Simulation summary

crystal & space group & system & functional & remark & result & measured \\
\hline
C2H2N8O3Pb & C2/c & - & r²SCAN+rVV10 & without LO-TO splitting & highest zone-center phonon 3532 cm⁻¹ & - \\
CdSnZnSe3 & P3m1 & - & rMS-RPBEl & - & volume 23.1 Å³ per atom & - \\
Fe2Bi3 & R-3c & - & DFT (r2SCAN) & - & field gradient Vzz (Fe) -4.54 ×10²¹ V/m²; field gradient's asymmetry (Fe) 0.00; field gradient Vzz (Bi) 50.1 ×10²¹ V/m²; field gradient's asymmetry (Bi) 0.35; quadrupole coupling size (Bi) 512 MHz; highest NQR line (Bi) 84.4 MHz & - \\
ScPd$_{6}$Pb & P4/mmm, tetragonal & - & DFT (r2SCAN) & - & resistivity times mean free path along worst axis 23.0 ×10⁻¹⁶ Ω m² & - \\
C$_{14}$H$_{40}$N$_{6}$O$_{16}$ & P$\bar{1}$, triclinic & - & r²SCAN + SOC & - & valence spin splitting 0.00 meV; valence spin splitting coefficient α 0.00 eV Å; conduction spin splitting 0.00 meV; conduction spin splitting coefficient α 0.00 eV Å & - \\
magnesium tetraboride & Pnma, orthorhombic & - & DFT (r2SCAN) & - & formation energy -0.17 eV per atom & formation enthalpy = -105.02 kJ/mol, or -0.21769 eV/atom (powder, 298.15 K, equilibrium pressure) \\
CaSbAsO6 & P-31c & - & DFT (r2SCAN) & - & energy above hull 15 meV/atom; cohesive energy 4.71 eV/atom; density 4.94 g/cm³; formation energy with spin-orbit coupling -1.983 eV/atom & - \\
MgZnSe$_{2}$ & Pmn2$_{1}$, orthorhombic & N$_\text{Se}$ defect, Wyckoff position 2a (0, 0.87, 0.24) & r²SCAN+rVV10 with HSE06 band edges & further charges may be stable & emission width at 300 K (electron capture at charge 0) 0.45 eV & - \\
Tl$_{2}$AgF$_{7}$ & Cmmm, orthorhombic & - & DFT (r2SCAN) & - & electron effective mass 0.39 electron masses & - \\
Ta$_{3}$Ru & Pm$\bar{3}$n, cubic & - & DFT (r2SCAN) & - & states at the Fermi level per eV per atom of its element (Ta 5d) 0.59; states at the Fermi level per eV per atom of its element (Ru 4d) 0.45 & - \\
barium hexafluoroarsenate & P1, triclinic & - & DFT (r2SCAN) & signs depend on the cell's orientation & second-harmonic coefficient (d22) 0.40 pm/V; second-harmonic coefficient (d16) -0.27 pm/V; second-harmonic coefficient (d14) -0.15 pm/V; second-harmonic coefficient (d23) -0.02 pm/V; second-harmonic coefficient (d33) 0.02 pm/V; second-harmonic coefficient (d32) 0.01 pm/V & - \\
Ca2CoIrO6 & P21/c & (010) surface, ending in O over O, pattern: 2 of 2 that end so & r²SCAN+U & - & theoretical gap at face 0.29 eV & - \\
Sr$_{2}$Sc$_{2}$O$_{5}$ & P4/mmm, tetragonal & -1% uniaxial strain parallel to [100] & mBJ & - & theoretical smallest direct gap 4.063 eV & - \\
Ti$_{2}$TaSi$_{6}$ & C222, orthorhombic & - & DFT (r2SCAN) & - & states at Fermi level with spin-orbit coupling 0.27 per eV per atom; cohesive energy with spin-orbit coupling 5.48 eV/atom & - \\
NaPbRhF$_{6}$ & P4$_{2}$nm, tetragonal & - & DFT (r2SCAN) & - & mean Bader basin volume (Na) 8.7 Å³; mean Bader basin volume (Pb) 22.3 Å³; mean Bader basin volume (Rh) 12.2 Å³; mean Bader basin volume (F) 16.1 Å³ & - \\
ZrNi$_{2}$Ga$_{4}$ & Pnma, orthorhombic & - & DFT (r2SCAN) & - & nearest neighbours (Ni–Ga) 2.39 Å; nearest neighbours (Zr–Ga) 2.81 Å & - \\